Within r2SCAN+rVV10, K2PbCl6 [Fm-3m] is found to have a cell volume V of 1005 Å³ and a number of formula units Z of 4.
Within HSE06+D3(BJ), C8H6Te2 [P21/c] is found to have a cell volume V (32 atoms) of 416.2 Å³.
tetragonal NbRuCo2 [P4/mmm, #123] was studied in r2SCAN, where its cell volume V (Z = 1) equals 50.72 Å³.
W2PtIr [Amm2] was studied in r2SCAN+SOC, where its cell volume V equals 242.1 Å³ and its number of formula units Z equals 4.
cubic MgLaScCd [F-43m, #216] was studied in HSE06, where its cell volume V equals 429.8 Å³, its number of atoms in the cell equals 16 and its volume per atom equals 26.86 Å³.
Within HSE06+D3, rhombohedral CO2 [R-3c, #167] is found to have a cell volume V (hexagonal axes, Z = 24) of 1092 Å³.
Within TPSS, orthorhombic TiNbCrN3 [Imm2, #44] is found to have a cell volume V of 118.5 Å³, a number of formula units Z of 2 and a volume per atom of 9.879 Å³.
LiAg2AuSi2P4 [C2] was studied in r2SCAN, where its cell volume V (20 atoms) equals 363.2 Å³.
Within PBEsol, SrMg6Al2 [P4/mmm] is found to have a cell volume V of 216.0 Å³ and a number of atoms in the cell of 9.
orthorhombic ordered Ba0.75Sr0.25O2 [Immm, #71] was studied in r2SCAN, where its cell volume V equals 383.3 Å³ and its number of atoms in the cell equals 24.
Within r2SCAN, trigonal Eu2ZnVO2S2 [P3m1, #156] is found to have a cell volume V of 147.7 Å³, a number of formula units Z of 1 and a volume per atom of 18.46 Å³.
Within r2SCAN+rVV10, orthorhombic BaAg2GeSe4 [I222, #23] is found to have a cell volume V of 421.8 Å³ and a number of formula units Z of 2.
Within PBEsol, orthorhombic TaNb3N4 [Imm2, #44] is found to have a cell volume V of 167.0 Å³, a number of formula units Z of 2 and a volume per atom of 10.44 Å³.
hexagonal SmMnCo3B [P6/mmm, #191] was studied in PBE, where its cell volume V (Z = 2) equals 154.0 Å³.
La2YO2 [I4/mmm] was studied in PET-MAD-S 1.6 (machine-learned potential), where its cell volume V (Z = 2) equals 282.3 Å³.
trigonal PbCdTi2O6 [P-3, #147] was studied in r2SCAN, where its cell volume V (20 atoms) equals 284.0 Å³.
triclinic EuSiSe3 [P-1, #2] was studied in r2SCAN+rVV10, where its cell volume V equals 272.1 Å³ and its number of atoms in the cell equals 10.
tetragonal Sc5Au3 [P4/mmm, #123] was studied in MACE-MPA-0 (machine-learned potential), where its cell volume V equals 168.9 Å³ and its number of atoms in the cell equals 8.
CsGeI2Br [Pm] was studied in r2SCAN+rVV10, where its cell volume V equals 197.1 Å³ and its number of atoms in the cell equals 5.
cubic LiThCu4 [F-43m, #216] was studied in r2SCAN, where its cell volume V equals 373.4 Å³ and its number of formula units Z equals 4.
Within HISS, Ga5AlN2As4 [P3m1] is found to have a cell volume V of 221.1 Å³ and a number of formula units Z of 1.
Within PBEsol, orthorhombic Y2SbS [Pnma, #62] is found to have a cell volume V of 404.5 Å³, a number of formula units Z of 4 and a volume per atom of 25.28 Å³.
MgHgZn2Se4 [P-4m2] was studied in PBEsol, where its cell volume V equals 198.5 Å³, its number of formula units Z equals 1 and its volume per atom equals 24.81 Å³.
Within LDA, trigonal BaCaLi2Zn2 [P-3m1, #164] is found to have a cell volume V of 147.5 Å³ and a number of formula units Z of 1.
Within PBE, petříčekite (CuSe2) is found to have a cell volume V of 120.5 Å³ and a number of atoms in the cell of 6.
monoclinic Ir2AuCu21 [P2/m, #10] was studied in HSE12, where its cell volume V equals 299.8 Å³ and its number of formula units Z equals 1.
Within MACE-MPA-0 (machine-learned potential), cubic Ti3NbC4 [Pm-3m, #221] is found to have a cell volume V of 83.97 Å³ and a number of formula units Z of 1.
Within PBE, MoFeB8 [C2/m] is found to have a cell volume V (Z = 2) of 159.3 Å³.
tetragonal RbK2WS4 [I-42m, #121] was studied in LDA, where its cell volume V (16 atoms) equals 425.9 Å³ and its volume per atom equals 26.62 Å³.
spodumene (LiAlSi2O6) was studied in LDA, where its cell volume V equals 380.0 Å³ and its number of formula units Z equals 4.
Within revPBE, cubic Pb2ZrHfO6 [Fm-3m, #225] is found to have a cell volume V of 591.4 Å³, a number of formula units Z of 4 and a volume per atom of 14.79 Å³.
tetragonal In4AlSb5 [I-4m2, #119] was studied in HSE06, where its cell volume V equals 676.9 Å³ and its number of formula units Z equals 2.